## Tl2ScF5 (C2/c)
r2SCAN results
F 2p orbital occupancy per atom: 5.6
occupied F 2p band center relative to the valence band maximum: -2.76 eV

## Sn₂RuY₂ (No. 12)
r2SCAN results
Sn 5p orbital occupancy per atom: 2.9
normalized first moment of the occupied Sn 5p projected density of states about E_F: -2.60 eV

## Au₂Sr₂Sb (No. 12)
r2SCAN+rVV10 results
Au 5d orbital occupancy per atom: 9.8
normalized first moment of the occupied Au 5d projected density of states about E_F: -4.39 eV
Sb 5s orbital occupancy per atom: 1.8
normalized first moment of the occupied Sb 5s projected density of states about E_F: -9.26 eV
Sb 5p orbital occupancy per atom: 4.5
normalized first moment of the occupied Sb 5p projected density of states about E_F: -2.37 eV

## AgInHfTe3 (P21/m)
r2SCAN+rVV10 results
Ag 4d orbital occupancy per atom: 9.8
occupied Ag 4d band center relative to the valence band maximum: -5.14 eV
In 5s orbital occupancy per atom: 1.9
occupied In 5s band center relative to the valence band maximum: -3.94 eV
In 5p orbital occupancy per atom: 1.1
Hf 5d orbital occupancy per atom: 2.8

## GaV₃Hf₂ (No. 166)
r2SCAN results
Hf 5d orbital occupancy per atom: 3.0
normalized first moment of the occupied Hf 5d projected density of states about E_F: -1.56 eV
V 3d orbital occupancy per atom: 3.9
normalized first moment of the occupied V 3d projected density of states about E_F: -1.34 eV
Ga 4s orbital occupancy per atom: 1.2
normalized first moment of the occupied Ga 4s projected density of states about E_F: -7.18 eV

## RhPtZn2 (Fm-3m)
r2SCAN results
Rh 4d orbital occupancy per atom: 8.8
normalized first moment of the occupied Rh 4d projected density of states about E_F: -2.04 eV
Pt 5d orbital occupancy per atom: 9.3
normalized first moment of the occupied Pt 5d projected density of states about E_F: -3.31 eV
Zn 3d orbital occupancy per atom: 10
normalized first moment of the occupied Zn 3d projected density of states about E_F: -7.05 eV

## rokühnite (FeCl₂·2H₂O)
r2SCAN+U+rVV10 results
Fe 3d orbital occupancy per atom: 6.2
occupied Fe 3d band center relative to the valence band maximum: -3.33 eV
O 2p orbital occupancy per atom: 5.1
occupied O 2p band center relative to the valence band maximum: -5.69 eV
H 1s orbital occupancy per atom: 0.4
occupied H 1s band center relative to the valence band maximum: -8.46 eV

## Ba₅Ge₂N₆ (No. 15)
r2SCAN results
Ba 5p orbital occupancy per atom: 5.9
occupied Ba 5p band center relative to the valence band maximum: -12.17 eV
Ge 4s orbital occupancy per atom: 1.0
occupied Ge 4s band center relative to the valence band maximum: -9.75 eV
Ge 4p orbital occupancy per atom: 1.4
occupied Ge 4p band center relative to the valence band maximum: -3.24 eV

## RbNiCl3 (P63/mmc)
r2SCAN+U results
Rb 4p orbital occupancy per atom: 6.0
occupied Rb 4p band center relative to the valence band maximum: -8.90 eV
Ni 3d orbital occupancy per atom: 8.3
occupied Ni 3d band center relative to the valence band maximum: -2.92 eV
Cl 3p orbital occupancy per atom: 5.6
occupied Cl 3p band center relative to the valence band maximum: -1.65 eV

## Co₆HfSi₄ (No. 187)
r2SCAN results
Hf 5d orbital occupancy per atom: 3.1
normalized first moment of the occupied Hf 5d projected density of states about E_F: -3.15 eV
Co 3d orbital occupancy per atom: 8.0
normalized first moment of the occupied Co 3d projected density of states about E_F: -2.11 eV
Si 3p orbital occupancy per atom: 3.0
normalized first moment of the occupied Si 3p projected density of states about E_F: -4.53 eV

## Rb₂Te₂Se₃ (No. 12)
r2SCAN+rVV10 results
Rb 4p orbital occupancy per atom: 6.0
normalized first moment of the occupied Rb 4p projected density of states about E_F: -11.34 eV
Te 5s orbital occupancy per atom: 1.9
normalized first moment of the occupied Te 5s projected density of states about E_F: -11.80 eV
Te 5p orbital occupancy per atom: 3.8
normalized first moment of the occupied Te 5p projected density of states about E_F: -3.67 eV

## BeHgSe₂ (No. 122)
r2SCAN results
Hg 5d orbital occupancy per atom: 10
occupied Hg 5d band center relative to the valence band maximum: -6.46 eV
Se 4p orbital occupancy per atom: 4.6
occupied Se 4p band center relative to the valence band maximum: -2.56 eV

## Nb9Te8 (P1)
r2SCAN results
Nb 4d orbital occupancy per atom: 4.3
normalized first moment of the occupied Nb 4d projected density of states about E_F: -2.28 eV
Te 5s orbital occupancy per atom: 1.7
normalized first moment of the occupied Te 5s projected density of states about E_F: -12.08 eV
Te 5p orbital occupancy per atom: 4.2
normalized first moment of the occupied Te 5p projected density of states about E_F: -3.80 eV

## YbNi4Au (F-43m)
r2SCAN results
Au 5d orbital occupancy per atom: 9.6
normalized first moment of the occupied Au 5d projected density of states about E_F: -4.70 eV

## PtRhNb₂ (No. 139)
r2SCAN results
Nb 4d orbital occupancy per atom: 4.2
normalized first moment of the occupied Nb 4d projected density of states about E_F: -2.47 eV
Rh 4d orbital occupancy per atom: 8.2
normalized first moment of the occupied Rh 4d projected density of states about E_F: -2.93 eV
Pt 5d orbital occupancy per atom: 8.8
normalized first moment of the occupied Pt 5d projected density of states about E_F: -4.15 eV

## Nb₄SiBi₂ (No. 140)
r2SCAN results
Bi 6p orbital occupancy per atom: 3.4
normalized first moment of the occupied Bi 6p projected density of states about E_F: -3.49 eV